First-principles data

r²SCAN+rVV10 gives NdYSbTe3 in Pmm2 (wavelength: 633, thickness: 10) a colour coordinate b* of -10, a CIELAB chroma C*_ab of 11, an integrated solar absorptance A_sol of an optically flat surface of 52 %, a daylight transmittance at a film thickness of 10 nm of 52 %, a bandwidth of hyperbolic dispersion of 1.29 eV and a reflectivity difference ΔR between polarisations at λ = 633 nm of 12 points.
r2SCAN meta-GGA predicts that In2NbMoS4 in Pmm2 (wavelength: 633, thickness: 10) has a colour coordinate b* of 0.00, a CIELAB chroma C*_ab of 3, an integrated solar absorptance A_sol of an optically flat surface of 52 %, a daylight transmittance at a film thickness of 10 nm of 35 %, a bandwidth of hyperbolic dispersion of 1.00 eV and a reflectivity difference ΔR between polarisations at λ = 633 nm of 2 points.
GGA-PBEsol predicts that LiMg2Ga2 in R-3m (wavelength: 250, thickness: 10) has a colour coordinate b* of 0.00, a CIELAB chroma C*_ab of 0.00, an integrated solar absorptance A_sol of an optically flat surface of 17 %, a daylight transmittance at a film thickness of 10 nm of 17 %, a bandwidth of hyperbolic dispersion of 0.00 eV and a reflectivity difference ΔR between polarisations at λ = 250 nm of 5 points.
r2SCAN meta-GGA gives In3Nb2MoS6 in P-62m (wavelength: 633, thickness: 10) a colour coordinate b* of -6, a CIELAB chroma C*_ab of 6, an integrated solar absorptance A_sol of an optically flat surface of 53 %, a daylight transmittance at a film thickness of 10 nm of 37 %, a bandwidth of hyperbolic dispersion of 0.12 eV and a reflectivity difference ΔR between polarisations at λ = 633 nm of 2 points.
GGA-PBEsol predicts that Zr3InN in Cmcm (wavelength: 633, thickness: 10) has a colour coordinate b* of 3, a CIELAB chroma C*_ab of 3, an integrated solar absorptance A_sol of an optically flat surface of 47 %, a daylight transmittance at a film thickness of 10 nm of 24 %, a bandwidth of hyperbolic dispersion of 0.00 eV and a reflectivity difference ΔR between polarisations at λ = 633 nm of 6 points.
GGA-PBEsol gives Ca2Mg2Zn in I4/mmm (wavelength: 250, thickness: 10) a colour coordinate b* of 6, a CIELAB chroma C*_ab of 6, an integrated solar absorptance A_sol of an optically flat surface of 25 %, a daylight transmittance at a film thickness of 10 nm of 40 %, a bandwidth of hyperbolic dispersion of 0.00 eV and a reflectivity difference ΔR between polarisations at λ = 250 nm of 9 points.
GGA-PBEsol gives LiAcSb2Se in P4/nmm (wavelength: 1064, thickness: 10) a colour coordinate b* of 27, a CIELAB chroma C*_ab of 27, an integrated solar absorptance A_sol of an optically flat surface of 41 %, a daylight transmittance at a film thickness of 10 nm of 65 %, a bandwidth of hyperbolic dispersion of 1.97 eV and a reflectivity difference ΔR between polarisations at λ = 1064 nm of 63 points.
r2SCAN meta-GGA predicts that barium pernitride in P3121 (wavelength: 633, thickness: 10) has a colour coordinate b* of 35, a CIELAB chroma C*_ab of 36, an integrated solar absorptance A_sol of an optically flat surface of 35 %, a daylight transmittance at a film thickness of 10 nm of 94 %, a bandwidth of hyperbolic dispersion of 1.12 eV and a reflectivity difference ΔR between polarisations at λ = 633 nm of 79 points.
r2SCAN meta-GGA gives BaMg2IrH8 in Pmmm (wavelength: 633, thickness: 10) a colour coordinate b* of 10, a CIELAB chroma C*_ab of 22, an integrated solar absorptance A_sol of an optically flat surface of 62 %, a daylight transmittance at a film thickness of 10 nm of 90 %, a bandwidth of hyperbolic dispersion of 0.04 eV and a reflectivity difference ΔR between polarisations at λ = 633 nm of 40 points.
r²SCAN+rVV10 predicts that In2MoS2 in P-6m2 (wavelength: 633, thickness: 10) has a colour coordinate b* of 1, a CIELAB chroma C*_ab of 6, an integrated solar absorptance A_sol of an optically flat surface of 32 %, a daylight transmittance at a film thickness of 10 nm of 34 %, a bandwidth of hyperbolic dispersion of 0.11 eV and a reflectivity difference ΔR between polarisations at λ = 633 nm of 1 points.
GGA-PBEsol gives MgIn2 in I4/mmm (wavelength: 633, thickness: 10) a colour coordinate b* of 0.00, a CIELAB chroma C*_ab of 0.00, an integrated solar absorptance A_sol of an optically flat surface of 10 %, a daylight transmittance at a film thickness of 10 nm of 16 %, a bandwidth of hyperbolic dispersion of 0.00 eV and a reflectivity difference ΔR between polarisations at λ = 633 nm of 4 points.
GGA-PBEsol predicts that PdZn2Al in F-43m (wavelength: 633, thickness: 10) has a colour coordinate b* of 3, a CIELAB chroma C*_ab of 3, an integrated solar absorptance A_sol of an optically flat surface of 30 %, a daylight transmittance at a film thickness of 10 nm of 20 %, a bandwidth of hyperbolic dispersion of 0.00 eV and a reflectivity difference ΔR between polarisations at λ = 633 nm of 0 points.